trigonal Ta3Co3Cu4 (P3m1) was studied in PET-OMat-S (machine-learned potential), where its lowest optical phonon at the zone centre (negative if imaginary) equals 27.97 cm⁻¹.
tetragonal PrMn2Ge2 (I4/mmm) was studied in DFT (r2SCAN), where its plasma frequency equals 1.67 eV, its rms Fermi velocity equals 1.98 ×10⁵ m/s, its resistivity times mean free path equals 40.4 ×10⁻¹⁶ Ω m², its lowest plasma frequency equals 1.57 eV, its highest plasma frequency equals 1.84 eV and its resistivity times mean free path along best axis equals 37.6 ×10⁻¹⁶ Ω m².
Within r²SCAN+U, monoclinic Mn3O(SeO3)3 (C2/m) is found to have a magnetisation of 0.16 T and a spin polarisation at Fermi level of -31 %.
Within MACE-MPA-0 (machine-learned potential), cubic HfRhAgSn (F-43m) (on the lattice of TiRhAgSn) is found to have an elastic constant C11 of 197.2 GPa, an elastic constant C12 of 207.2 GPa and an elastic constant C44 of 90.67 GPa.
Within DFT (r2SCAN), Mg2Pd2Zn15 (R-3m) is found to have a field gradient Vzz (Mg) of -0.47 ×10²¹ V/m², a field gradient's asymmetry (Mg) of 0.00, a quadrupole coupling size (Mg) of 2.24 MHz, a highest NQR line (Mg) of 0.672 MHz, a field gradient Vzz (Pd) of 0.57 ×10²¹ V/m² and a field gradient's asymmetry (Pd) of 0.00.
In the lab, Zr(IO3)4 (P4/n) shows a density of 5 g/cm³ (tetragonal, single crystal, 298 K). Within r²SCAN+rVV10, Zr(IO3)4 (P4/n) is found to have a density of 5.09 g/cm³.
Within DFT (r2SCAN), orthorhombic SrPaS3 (Pnma) is found to have a mean electron mass of 12.00 electron masses.
a-IGZO (In:Zn:Ga = 54:39:7) was studied in r²SCAN with HSE06's shift (remark: a learned potential made the glass), where its refractive index at 633 nm equals 2.132.
orthorhombic ScFeZn (Imma) was studied in DFT (r2SCAN) (remark: metallic, and in good metals electrons carry most of the heat), where its bulk over shear modulus equals 1.93, its longitudinal sound speed equals 5.26 km/s, its transverse sound speed equals 2.92 km/s, its mean sound speed equals 3.25 km/s, its Debye temperature equals 386 K and its minimum lattice thermal conductivity equals 0.99 W/(m K).
Within HSE06+SOC, orthorhombic CaTiS3 (Pnma) is found to have a undoped Seebeck coefficient with scattering by density of states (600 K) of 659 μV/K and a undoped Seebeck coefficient with scattering by density of states (900 K) of 368 μV/K.
Within DFT (r2SCAN), the (10-11) surface of GaAl7O12 (R-3) (ending in 4 O over GaAl3, from the bulk band edges) is found to have a surface electron affinity of 0.9 eV.
Free holes in monoclinic CaPb2UO6 (P21/c) was studied in HSE06+SOC, where its Seebeck coefficient at 300 K (doping 1e+18 per cm³) equals 580 μV/K, its Seebeck coefficient at 300 K (doping 1e+19 per cm³) equals 384 μV/K, its Seebeck coefficient at 300 K (doping 1e+20 per cm³) equals 200 μV/K and its Seebeck coefficient at 300 K (doping 1e+21 per cm³) equals 77 μV/K.
trigonal BaLaAg2Sb2 (P-3m1) was studied in rSCAN (remark: doubtful: it includes the strain energy of another functional's geometry), where its energy of formation equals -0.9 eV per atom.
Fe2TiSn (P4/mmm) was studied in DFT (r2SCAN), where its mean spins with what they induce (Fe) equals 2.12 μB.
Within PET-MAD-S 1.6 (machine-learned potential), the (101) facet of tetragonal Ti5Ru4Cu (P4/m) (11.1 Å film) is found to have a surface energy of 2.7 J/m².
Within r²SCAN+rVV10, Cu2Cd3Cl8 (C2/m) is found to have an electron mass (along b) of 0.33 m_e, an electron mass (along c) of 0.33 m_e and an electron mass (normal to the bc plane) of 0.41 m_e.